Simulation summary

formula	space group	method	remark	result
L10 PdFe	P4/mmm	EAM (force field)	not the ground state	cell volume (Z = 1) 26.73 Å³
La2YScO6	P3m1	PBE	-	cell volume V 146.1 Å³; number of atoms in the cell 10; volume per atom 14.61 Å³
K2HgSiO4	C2	LDA	-	conventional cell volume (16 atoms) 236.8 Å³
InAl2As2Sb	P3m1	r2SCAN+SOC	-	volume of the conventional unit cell 160.1 Å³; number of formula units Z 1
FrAg3S2	C2/m	r2SCAN	-	volume of the conventional unit cell 389.8 Å³; number of formula units Z 2; volume per atom 32.48 Å³
MoCoRh5Ga	Pmmm	HSE06	-	volume of the unit cell (Z = 1) 106.2 Å³; volume per atom 13.27 Å³
CoNiGa2	P4/mmm	PBEsol	-	unit cell volume 46.79 Å³; number of atoms in the cell 4; volume per atom 11.70 Å³
Ba3IrO6	Fm-3m	MACE-MPA-0 (machine-learned potential)	-	cell volume V 710.8 Å³; number of atoms in the cell 40; volume per atom 17.77 Å³
Ca3Ag3PSb2	P-6	PBEsol	-	volume of the conventional unit cell (Z = 1) 199.4 Å³
2H-tungsten ditelluride	P63/mmc	r2SCAN+rVV10	-	unit-cell volume (6 atoms) 154.5 Å³
TiNi2Zn	Fm-3m	r2SCAN	-	unit-cell volume (Z = 4) 196.3 Å³; volume per atom 12.27 Å³
RbAl(SeO3)(SeO4)	R-3m	r2SCAN	-	unit cell volume (hexagonal axes, Z = 6) 1002 Å³; volume per atom 15.18 Å³